Simulation summary

According to r²SCAN+U, orthorhombic PuHfO$_{3}$ (Pnma, no. 62) has a convex hull distance ΔE$_{hull}$ of 105 meV per atom and a calculated density of 11.5 g/cm3.
According to r²SCAN+U, triclinic CoMnP$_{2}$O$_{7}$ (P1, no. 1) (temp. 300 K) has a κ$_{lat}$ of 1.9 W/m·K, an isotopically pure lattice thermal conductivity of 1.9 W/m·K, a κ$_{lat}$ (grain size 100 nm) of 1.7 W/m·K, a thermal diffusivity due to phonons of 0.75 mm²/s and a volumetric heat capacity at constant volume of 2.48 MJ/(m³ K).
At the TASK level, 2H-YCuO$_{2}$ (P6$_{3}$/mmc, no. 194) shows a calculated difference between the minimum direct gap and the fundamental gap with the TASK functional of 0.08 eV.
According to r2SCAN, Gd3SbO7 (Cmcm) has a Pugh's ratio B/G of 1.84, a speed of longitudinal sound waves of 6.04 km/s, a S-wave velocity V$_{S}$ of 3.39 km/s, an average sound velocity of 3.77 km/s, a characteristic Debye temperature Θ of 469 K and a minimal lattice thermal conductivity (k$_{min}$) of 1.2 W/m·K.
According to r2SCAN, the (111) surface of B2 ScRh (Pm-3m) has a work function Φ of 3.6 eV.
According to r²SCAN+U, monoclinic Be$_{2}$MnCl$_{6}$ (C2/c, no. 15) has a magnitude of e²qQ/h at the Mn site of 14.7 MHz and a highest nuclear quadrupole resonance frequency of manganese of 4.02 MHz.
According to GAM, trigonal LaGaWO$_{6}$ (P312, no. 149) has a ΔE$_{f}$ of -2.2 eV per atom.
According to PBEsol, orthorhombic BAlAs$_{2}$ (Pmm2, no. 25) (under biaxial strain of +1.5% in the (001) plane) has a lowest q = 0 optical phonon frequency ν$_{opt}$ (minus sign if imaginary) of 68.32 1/cm.
According to r2SCAN, monoclinic Rb$_{3}$Ca$_{2}$PuO$_{6}$ (C2/m, no. 12) has a ΔE$_{f}$ of -2.6 eV per atom.
According to r2SCAN, LaIrGe (I41md) (remark: without LO-TO splitting) has a maximum zone-center phonon frequency (no LO-TO splitting) of 245 1/cm.
According to r²SCAN+rVV10 with HSE06 band edges, tetragonal strontium molybdate (112)/orthorhombic yttrium fluoride (101) has a barrier height for holes going from SrMoO$_{4}$ to YF$_{3}$ of 2.15 eV and a barrier height for electrons going from YF$_{3}$ to SrMoO$_{4}$ of -2.98 eV.
At the PBEsol + spin-orbit coupling level, hexagonal SnNb$_{3}$S$_{6}$ (P6$_{3}$22, no. 182) shows an energy below which phonons contribute half of the electrical resistivity at 77 K of 20 meV.